| Crystal | Space group | Theory | Result |
|---|---|---|---|
| tetragonal Na2AgAsS4 | I-4 | r2SCAN+D3(BJ) | lowest zone-center optical phonon frequency (negative if imaginary) 26.16 cm-1; average high-frequency dielectric constant 5.033; orientationally averaged refractive index in the long-wavelength limit 2.243 |
| orthorhombic SmRhIn2 | Cmcm | r2SCAN meta-GGA | bulk resistivity times mean free path along the axis where the product is largest 19.3 ×10⁻¹⁶ Ω m² |
| BaMnBiF | P4/nmm | r2SCAN+rVV10 and PBEsol+U | ε∞ 8.39; ionic dielectric constant 5.92; refraction index 2.90; birefringence 0.676; normal-incidence reflectance below the band gap 0.237; electronic polarizability volume 17.0 Å³ per formula unit |
| trigonal Ba4IrO6(O2) | P3_121 | r2SCAN meta-GGA | atomic volume 15.9 Å³ per atom |
| rhombohedral LiRh(CO3)2 | R-3 | r2SCAN meta-GGA | principal EFG component Vzz at the C site 2.71 ×10²¹ V/m²; EFG asymmetry parameter η at the C site 0.00; principal EFG component Vzz at the O site 12.4 ×10²¹ V/m²; EFG asymmetry parameter η at the O site 0.86; O quadrupolar coupling constant CQ (absolute value) 7.70 MHz; highest zero-field quadrupole resonance frequency of the O nuclei 2.08 MHz |
| monoclinic CsCrPuCl6 | C2 | HSE06 hybrid DFT | calculated direct gap Eg^dir 3.00 eV |
| ErMnNi4 | F-43m | r2SCAN meta-GGA | shear modulus 64.7 GPa; Young's modulus 170 GPa; Poisson's ratio ν 0.31; density 9.48 g/cm³; bulk modulus B 153 GPa; universal elastic anisotropy index 0.11 |
| orthorhombic SrYAl6 | Pmm2 | r2SCAN meta-GGA | bare plasma frequency ωpl 3.95 eV; root-mean-square Fermi velocity 5.65 ×10⁵ m/s; product of electrical resistivity ρ and carrier mean free path λ 19.3 ×10⁻¹⁶ Ω m²; minimum plasma energy ħω_p 3.20 eV; ħω_p (max) 4.40 eV; product of resistivity and electron mean free path along the most favourable axis 15.9 ×10⁻¹⁶ Ω m² |